First-principles data

Mg3Ca [Fm-3m, #225] / r2SCAN meta-GGA / plasma energy: 5.09 eV / RMS Fermi velocity: 7.41 ×10⁵ m/s / λ × ρ0: 14.8 ×10⁻¹⁶ Ω m²
Ru2MgGe [Cmcm, #63] / r2SCAN meta-GGA / plasma energy: 4.69 eV / RMS Fermi velocity: 5.07 ×10⁵ m/s / λ × ρ0: 12.3 ×10⁻¹⁶ Ω m² / min. plasma freq.: 2.77 eV / ħω_p (max): 6.09 eV / product of resistivity and electron mean free path along the most favourable axis: 7.35 ×10⁻¹⁶ Ω m²
La5Ga2Al [I4/mcm] / r2SCAN meta-GGA / plasma energy: 1.83 eV / RMS Fermi velocity: 1.91 ×10⁵ m/s / λ × ρ0: 31.8 ×10⁻¹⁶ Ω m² / min. plasma freq.: 1.34 eV / ħω_p (max): 2.03 eV / product of resistivity and electron mean free path along the most favourable axis: 26.8 ×10⁻¹⁶ Ω m²
GaLa4TeS2 [P2/m, #10] / r2SCAN+rVV10 / plasma energy: 2.65 eV / RMS Fermi velocity: 3.82 ×10⁵ m/s / λ × ρ0: 28.9 ×10⁻¹⁶ Ω m² / min. plasma freq.: 2.37 eV / ħω_p (max): 3.04 eV / product of resistivity and electron mean free path along the most favourable axis: 23.4 ×10⁻¹⁶ Ω m²